[r2SCAN+rVV10] hexagonal rubidium cadmium phosphide (RbCdP) [P-6m2, no. 187]: unit-cell volume = 88.71 Å³, number of atoms in the cell = 3
[r2SCAN] tetragonal intermetallic LaGa2Al2 [I4/mmm, no. 139]: unit cell volume = 202.7 Å³, number of formula units Z = 2
[r2SCAN] cubic intermetallic ZrMn2 [Fd-3m, no. 227]: cell volume (24 atoms) = 358.0 Å³, volume per atom = 14.92 Å³
[WC] triclinic Hf3Sr3Sb2P4 [P-1, no. 2]: volume of the conventional unit cell = 289.7 Å³, number of atoms in the cell = 12
[r2SCAN+rVV10] monoclinic lead palladium bromide (Pb2PdBr6) [P21/c, no. 14]: unit cell volume (Z = 2) = 582.3 Å³, volume per atom = 32.35 Å³
[LDA] orthorhombic magnesium iron oxide (MgFeO2) [Pmmm, no. 47]: unit cell volume = 36.36 Å³, number of atoms in the cell = 4
[PBEsol] rhombohedral zinc silicon phosphide [R3m, no. 160]: volume of the conventional unit cell (hexagonal axes, 12 atoms) = 227.0 Å³
[HISS] SbNbO4 [Cmc21]: volume of the unit cell (Z = 4) = 328.7 Å³, volume per atom = 13.70 Å³
[r2SCAN] CaMg2Ga2N4 [Cm]: cell volume V = 224.7 Å³, number of atoms in the cell = 18
[SevenNet-0 (machine-learned potential)] orthorhombic tantalum tungsten molybdenum phosphide (TaW2MoP4) [Pmm2, no. 25]: volume of the conventional unit cell = 119.1 Å³, number of formula units Z = 1, volume per atom = 14.88 Å³
[r2SCAN] orthorhombic TaAgB2O6 [Pmn21, no. 31]: unit cell volume = 267.4 Å³, number of atoms in the cell = 20
[r2SCAN+rVV10] PtMn [P4/mmm]: unit cell volume (Z = 1) = 29.29 Å³, volume per atom = 14.65 Å³
[r2SCAN] HfRh3B [Pm-3m]: unit cell volume (Z = 1) = 68.60 Å³
[PET-OMat-S (machine-learned potential)] Fe2CoNi [P4/mmm]: volume of the unit cell = 41.52 Å³, number of atoms in the cell = 4
[PBEsol] orthorhombic tantalum cobalt nickel germanide (Ta2Co2NiGe) [Cmcm, no. 63]: unit cell volume (24 atoms) = 307.2 Å³
[PET-MAD-S 1.6 (machine-learned potential)] orthorhombic VNa3S2Se2 [Cmm2, no. 35]: volume of the unit cell = 654.9 Å³, number of formula units Z = 2